compound	space group	functional	cell volume V (32 atoms) [Å³]	volume per atom [Å³]
NaBiSe2	Imma, #74	PBE+D3	847.8	26.49